Calculated properties

Mg4H(BH4)7 (Cm, no. 8) | r2SCAN meta-GGA | unit cell volume 1197 Å³ | number of atoms in the cell 80 | volume per atom 14.96 Å³
LuMnGe2 (Cmmm) | DFT (PBE) | unit cell volume 808.8 Å³ | number of atoms in the cell 48 | volume per atom 16.85 Å³
simple cubic Si | PET-OMat-S (machine-learned potential) | unit cell volume (1 atom) 16.13 Å³
Nb-Mo-W compound Nb8MoW (P-1, no. 2) | DFT (PBEsol) | unit cell volume 170.4 Å³ | number of atoms in the cell 10 | volume per atom 17.04 Å³
Ge2ZnO2Cl2 (C2/m, no. 12) | DFT-LDA | unit cell volume 225.6 Å³ | number of atoms in the cell 14
Na-Hg-Sn compound Na2HgSn (F-43m, no. 216) | DFT (PBEsol) | unit cell volume (Z = 4) 373.1 Å³
Co-Cu-Sn compound CoCuSn2 (Pmn21, no. 31) | DFT (PBE) | unit cell volume (8 atoms) 137.3 Å³
NaOH (Pbcm, no. 57) | DFT (PBEsol) | unit cell volume (12 atoms) 114.2 Å³
RbLi2BiBr3Cl3 (P1, no. 1) | PET-MAD-S 1.6 (machine-learned potential) | unit cell volume (10 atoms) 322.2 Å³ | volume per atom 32.22 Å³
NiZnSb2 (nickel zinc antimonide) (P-3m1, no. 164) | r2SCAN meta-GGA | unit cell volume 78.68 Å³ | number of atoms in the cell 4 | volume per atom 19.67 Å³
NbS2Cl2 (C2/m, no. 12) | DFT (PBE) (remark: it relaxed far from the starting structure) | unit cell volume (Z = 4) 537.0 Å³ | volume per atom 26.85 Å³
Cs3TiF7 (cesium titanium fluoride) (P4/mbm, no. 127) | PET-MAD-S 1.6 (machine-learned potential) | unit cell volume (22 atoms) 443.6 Å³ | volume per atom 20.16 Å³
Ta-Co-Ru compound TaCoRu (P63/mmc, no. 194) | BEEF-vdW | unit cell volume 83.98 Å³ | number of atoms in the cell 6
Ag-Sn compound AgSn3 (Pm-3m, no. 221) | DFT (PBE) | unit cell volume 101.8 Å³ | number of formula units Z 1 | volume per atom 25.46 Å³
Ba3Ga4Ge2H4 (P3m1, no. 156) | r2SCAN meta-GGA | unit cell volume 259.1 Å³ | number of formula units Z 1
La-Pt compound La3Pt2 (R-3, no. 148) | PET-OMat-S (machine-learned potential) | unit cell volume (hexagonal axes, 45 atoms) 1267 Å³